crystal; space group; theory; result
Cr4GaAgS8; No. 216; DFT-r2SCAN; "Vzz(Ag) 0.25 ×10²¹ V/m²; silver electric field gradient (EFG) asymmetry parameter 0.00; Vzz(Ga) 0.23 ×10²¹ V/m²; gallium electric field gradient (EFG) asymmetry parameter 0.00; Ga quadrupolar coupling constant CQ (absolute value) 0.943 MHz; highest-frequency Ga NQR line 0.472 MHz"
Fe2EuAs2; No. 139; DFT-r2SCAN; "Vzz(Eu) 3.16 ×10²¹ V/m²; europium electric field gradient (EFG) asymmetry parameter 0.58; Eu quadrupolar coupling constant CQ (absolute value) 69.0 MHz; highest-frequency Eu NQR line 19.6 MHz; Vzz(Fe) -2.77 ×10²¹ V/m²; iron electric field gradient (EFG) asymmetry parameter 0.96"
InBa2AsS5; No. 36; r²SCAN+rVV10; "Vzz(As) -16.3 ×10²¹ V/m²; arsenic electric field gradient (EFG) asymmetry parameter 0.15; As quadrupolar coupling constant CQ (absolute value) 122 MHz; highest-frequency As NQR line 61.4 MHz; Vzz(In) 5.64 ×10²¹ V/m²; indium electric field gradient (EFG) asymmetry parameter 0.43"
Co8FeY3; No. 166; DFT-r2SCAN; "Vzz(Fe) -3.30 ×10²¹ V/m²; iron electric field gradient (EFG) asymmetry parameter 0.00"
InFeF6; No. 148; r²SCAN+U; "Vzz(F) 11.5 ×10²¹ V/m²; fluorine electric field gradient (EFG) asymmetry parameter 0.24"
InRhHf; No. 189; DFT-r2SCAN; "Vzz(Hf) 7.38 ×10²¹ V/m²; hafnium electric field gradient (EFG) asymmetry parameter 0.87; Hf quadrupolar coupling constant CQ (absolute value) 602 MHz; highest-frequency Hf NQR line 118 MHz; Vzz(In) 10.5 ×10²¹ V/m²; indium electric field gradient (EFG) asymmetry parameter 0.16"
LaTiS3; Pnma; DFT-r2SCAN; "Vzz(La) 2.73 ×10²¹ V/m²; lanthanum electric field gradient (EFG) asymmetry parameter 0.99; La quadrupolar coupling constant CQ (absolute value) 13.6 MHz; highest-frequency La NQR line 2.61 MHz; Vzz(Ti) -4.83 ×10²¹ V/m²; titanium electric field gradient (EFG) asymmetry parameter 0.27"
C12H11BrN2O2; P-1; r²SCAN+rVV10; "Vzz(Br) 75.3 ×10²¹ V/m²; bromine electric field gradient (EFG) asymmetry parameter 0.12; Br quadrupolar coupling constant CQ (absolute value) 562 MHz; highest-frequency Br NQR line 282 MHz"
Ag4Sr3Si2; No. 12; DFT-r2SCAN; "Vzz(Si) -1.55 ×10²¹ V/m²; silicon electric field gradient (EFG) asymmetry parameter 0.75"
CuPt3Ni2; No. 123; DFT-r2SCAN; "Vzz(Ni) 3.77 ×10²¹ V/m²; nickel electric field gradient (EFG) asymmetry parameter 0.00; Ni quadrupolar coupling constant CQ (absolute value) 14.8 MHz; highest-frequency Ni NQR line 7.39 MHz; Vzz(Cu) -0.60 ×10²¹ V/m²; copper electric field gradient (EFG) asymmetry parameter 0.00"
PbOHCl; No. 12; r²SCAN+rVV10; "Vzz(Pb) 14.9 ×10²¹ V/m²; lead electric field gradient (EFG) asymmetry parameter 0.84; Vzz(O) 10.4 ×10²¹ V/m²; oxygen electric field gradient (EFG) asymmetry parameter 0.06; O quadrupolar coupling constant CQ (absolute value) 6.42 MHz; highest-frequency O NQR line 1.93 MHz"
CaMn2P4O14; No. 1; r²SCAN+U; "Vzz(Ca) -3.85 ×10²¹ V/m²; calcium electric field gradient (EFG) asymmetry parameter 0.33; Ca quadrupolar coupling constant CQ (absolute value) 3.80 MHz; highest-frequency Ca NQR line 0.805 MHz"
TlRbAs2O6; No. 15; DFT-r2SCAN; "Vzz(Rb) 3.34 ×10²¹ V/m²; rubidium electric field gradient (EFG) asymmetry parameter 0.51; Rb quadrupolar coupling constant CQ (absolute value) 10.8 MHz; highest-frequency Rb NQR line 5.62 MHz; Vzz(Tl) -2.64 ×10²¹ V/m²; thallium electric field gradient (EFG) asymmetry parameter 0.02"
AgTl2Cs3Br9; No. 164; r²SCAN+rVV10; "Vzz(Tl) 1.52 ×10²¹ V/m²; thallium electric field gradient (EFG) asymmetry parameter 0.00; Vzz(Ag) -0.16 ×10²¹ V/m²; silver electric field gradient (EFG) asymmetry parameter 0.00"
Pu(HF2)F3; C2/c; r²SCAN+rVV10; "Vzz(H) 1.08 ×10²¹ V/m²; hydrogen electric field gradient (EFG) asymmetry parameter 0.09; H quadrupolar coupling constant CQ (absolute value) 0.075 MHz; highest-frequency H NQR line 0.058 MHz"
As2SO6; No. 18; r²SCAN+rVV10; "Vzz(As) -30.1 ×10²¹ V/m²; arsenic electric field gradient (EFG) asymmetry parameter 0.47; As quadrupolar coupling constant CQ (absolute value) 227 MHz; highest-frequency As NQR line 117 MHz; Vzz(S) -4.89 ×10²¹ V/m²; sulfur electric field gradient (EFG) asymmetry parameter 0.64"
Zr2PbO2; No. 139; DFT-r2SCAN; "Vzz(O) 1.73 ×10²¹ V/m²; oxygen electric field gradient (EFG) asymmetry parameter 0.00; O quadrupolar coupling constant CQ (absolute value) 1.07 MHz; highest-frequency O NQR line 0.322 MHz"
CeCsSe2; No. 194; r²SCAN+rVV10; "Vzz(Cs) -12.7 ×10²¹ V/m²; cesium electric field gradient (EFG) asymmetry parameter 0.00; Cs quadrupolar coupling constant CQ (absolute value) 1.05 MHz; highest-frequency Cs NQR line 0.226 MHz; Vzz(Se) 0.41 ×10²¹ V/m²; selenium electric field gradient (EFG) asymmetry parameter 0.04"
PdLaSbH; No. 156; DFT-r2SCAN; "Vzz(La) 1.87 ×10²¹ V/m²; lanthanum electric field gradient (EFG) asymmetry parameter 0.00; La quadrupolar coupling constant CQ (absolute value) 9.31 MHz; highest-frequency La NQR line 1.99 MHz; Vzz(Pd) 2.91 ×10²¹ V/m²; palladium electric field gradient (EFG) asymmetry parameter 0.00"
Cu8GeSe6; Cc; DFT-r2SCAN; "Vzz(Ge) 1.49 ×10²¹ V/m²; germanium electric field gradient (EFG) asymmetry parameter 0.82; Ge quadrupolar coupling constant CQ (absolute value) 7.05 MHz; highest-frequency Ge NQR line 1.11 MHz"
NaTl2USe4; P2/m; r²SCAN+rVV10; "Vzz(Na) -0.26 ×10²¹ V/m²; sodium electric field gradient (EFG) asymmetry parameter 0.69; Na quadrupolar coupling constant CQ (absolute value) 0.658 MHz; highest-frequency Na NQR line 0.354 MHz"
NiMg3O4; No. 221; r²SCAN+U; "Vzz(Mg) -0.105 ×10²¹ V/m²; magnesium electric field gradient (EFG) asymmetry parameter 0.00; Mg quadrupolar coupling constant CQ (absolute value) 0.506 MHz; highest-frequency Mg NQR line 0.152 MHz; Vzz(Ni) 0.00 ×10²¹ V/m²"
RhNbAs; No. 62; DFT-r2SCAN; "Vzz(Nb) -3.94 ×10²¹ V/m²; niobium electric field gradient (EFG) asymmetry parameter 0.40; Nb quadrupolar coupling constant CQ (absolute value) 30.5 MHz; highest-frequency Nb NQR line 5.02 MHz; Vzz(Rh) 2.17 ×10²¹ V/m²; rhodium electric field gradient (EFG) asymmetry parameter 0.25"
Zn2Pt3Hf2; No. 12; DFT-r2SCAN; "Vzz(Hf) 22.3 ×10²¹ V/m²; hafnium electric field gradient (EFG) asymmetry parameter 0.11; Hf quadrupolar coupling constant CQ (absolute value) 1816 MHz; highest-frequency Hf NQR line 389 MHz; Vzz(Zn) -5.87 ×10²¹ V/m²; zinc electric field gradient (EFG) asymmetry parameter 0.10"
FeTb6Sb2; No. 189; r²SCAN+rVV10; "Vzz(Fe) -1.19 ×10²¹ V/m²; iron electric field gradient (EFG) asymmetry parameter 0.00; Vzz(Sb) -2.01 ×10²¹ V/m²; antimony electric field gradient (EFG) asymmetry parameter 0.00; Sb quadrupolar coupling constant CQ (absolute value) 26.4 MHz; highest-frequency Sb NQR line 7.92 MHz"
Co2Nd2SiC; No. 71; DFT-r2SCAN; "Vzz(C) -2.78 ×10²¹ V/m²; carbon electric field gradient (EFG) asymmetry parameter 0.25"
MnPd3Ge2; Pnma; DFT-r2SCAN; "Vzz(Mn) 1.24 ×10²¹ V/m²; manganese electric field gradient (EFG) asymmetry parameter 0.41; Mn quadrupolar coupling constant CQ (absolute value) 9.86 MHz; highest-frequency Mn NQR line 2.87 MHz"
C7H9NO6S; No. 2; r²SCAN+rVV10; "Vzz(N) 2.79 ×10²¹ V/m²; nitrogen electric field gradient (EFG) asymmetry parameter 0.36; N quadrupolar coupling constant CQ (absolute value) 1.38 MHz; highest-frequency N NQR line 1.16 MHz; Vzz(S) 4.79 ×10²¹ V/m²; sulfur electric field gradient (EFG) asymmetry parameter 0.34"
InAg2Ba; No. 194; DFT-r2SCAN; "Vzz(Ba) -7.58 ×10²¹ V/m²; barium electric field gradient (EFG) asymmetry parameter 0.00; Ba quadrupolar coupling constant CQ (absolute value) 43.3 MHz; highest-frequency Ba NQR line 21.6 MHz; Vzz(Ag) 12.5 ×10²¹ V/m²; silver electric field gradient (EFG) asymmetry parameter 0.00"
SnBr2; P63/m; r²SCAN+rVV10; "Vzz(Sn) -5.59 ×10²¹ V/m²; tin electric field gradient (EFG) asymmetry parameter 0.87"
Rh3NbY2; No. 166; DFT-r2SCAN; "Vzz(Y) 3.67 ×10²¹ V/m²; yttrium electric field gradient (EFG) asymmetry parameter 0.00; Vzz(Nb) -4.31 ×10²¹ V/m²; niobium electric field gradient (EFG) asymmetry parameter 0.00; Nb quadrupolar coupling constant CQ (absolute value) 33.3 MHz; highest-frequency Nb NQR line 5.56 MHz"
SrCa2YPd; P4/mmm; DFT-r2SCAN; "Vzz(Sr) 1.70 ×10²¹ V/m²; strontium electric field gradient (EFG) asymmetry parameter 0.00; Sr quadrupolar coupling constant CQ (absolute value) 12.5 MHz; highest-frequency Sr NQR line 2.08 MHz; Vzz(Ca) -4.79 ×10²¹ V/m²; calcium electric field gradient (EFG) asymmetry parameter 0.09"